First-principles data

Crystal	Symmetry	Case	Functional	Remark	Result
BaMg2O3	Immm	at 12 GPa	HSE06	-	theoretical smallest direct gap 5.147 eV
TiCo4Ge3	I4/mmm	+2.4% biaxial strain in the (001) plane	PBEsol	-	volume 12 Å³ per atom
CeHf3O8	P1, No. 1	-	r2SCAN	without LO-TO splitting	highest zone-center phonon frequency 714 cm⁻¹
GaSbO4	Cmmm, No. 65	(010) face, O termination above GaSbO2, from the bulk band edges	HSE06	-	surface ionization energy 9.1 eV
Ba4P3	Pbam	-	r2SCAN+rVV10 and r2SCAN	-	electron Frohlich coupling 1.87; electron polaron binding 45 meV; electron polaron mass 1.1 m_e; hole Frohlich coupling 1.87; hole polaron binding 45 meV; hole polaron mass 1.2 m_e
ZnGa2SnN4	Pmm2, No. 25	-	PBEsol	-	volume 12 Å³ per atom
FeF3	Pm-3m	-	r2SCAN+U	-	shear modulus 52 GPa; Young's modulus 136 GPa
Cu3MnO6	Cmmm	-	r2SCAN+U	-	log moment slope with log volume 0.19; hydrostatic bulk modulus 181 GPa